Ga$_{2}$MnO$_{2}$F$_{4}$ in P4$_{2}$/mnm
functional: r²SCAN
B$_{0}$: 145 GPa

Fe-Co compound Fe$_{4}$Co$_{5}$ in I4/mmm, (301) surface plane
functional: r²SCAN
WF: 4.87 eV

Cu$_{2}$SrSiS$_{4}$ in I$\bar{4}$2m, (001) in-plane biaxial strain of +3.6%
functional: SevenNet-0 (machine-learned potential)
volume: 20.0 Å³ per atom

CdPb$_{2}$O$_{2}$Cl$_{2}$ homobilayer
functional: r2SCAN+rVV10
separation energy per unit area: 0.354 J m⁻²
shear stiffness per unit area: 21.9 GPa/nm
interlayer gap between outermost atomic planes: 2.61 Å

silicon(IV) selenide in I$\bar{4}$2d, silicon self-interstitial (Si$_\text{i}$)
functional: r2SCAN+rVV10 with HSE06 band edges
zero-phonon energy for electron capture at a centre of charge +2: 1.72 eV
Franck–Condon relaxation energy on electron trapping by the +2 charge state: 0.87 eV
luminescence band maximum for radiative capture of an electron by the defect with charge +2: 0.85 eV
full width at half maximum of the emission band at room temperature for electron capture at charge +2: 0.50 eV

sodium manganese iodide Na$_{5}$MnI$_{8}$ in Cmmm
functional: r2SCAN+U+rVV10
average electron effective mass: 5.00 mₑ

Ca2Pd2Pt in Immm
functional: r²SCAN
free-carrier plasma frequency: 3.27 eV
root mean square (RMS) electron velocity on the Fermi surface: 5.67 ×10⁵ m/s
ρλ: 28.2 ×10⁻¹⁶ Ω m²
ω$_{p}$,min: 2.75 eV
ħω_p (max): 3.71 eV
resistivity scaling figure of merit ρλ for the best axis: 22.0 ×10⁻¹⁶ Ω m²

lanthanum zinc nitride La$_{3}$ZnN in R$\bar{3}$c
functional: r2SCAN+rVV10
shortest La–N distance: 2.57 Å
shortest La–Zn distance: 3.05 Å

Li-Cd compound Li$_{4}$Cd in C2/m
functional: r²SCAN
E$_{f}$: -0.14 eV/atom

Mg-Ag-Ga compound Mg$_{5}$AgGa$_{2}$ in I4/mcm
functional: r²SCAN
shear modulus μ: 10 GPa
elastic modulus: 29 GPa

cubic barium titanium oxide
functional: r²SCAN
r²SCAN energy gap without spin-orbit interaction: 2.17 eV
measured: band gap 3.41 eV (thermal gap from high-temperature equilibrium conductivity (above 600 C), conductivity minimum vs PO2)

Pd-Ag compound PdAg$_{2}$ in C2/m
functional: r²SCAN
C11: 166 GPa
C12: 108 GPa
C13: 107 GPa
C22: 200 GPa
C23: 78.0 GPa
C33: 192 GPa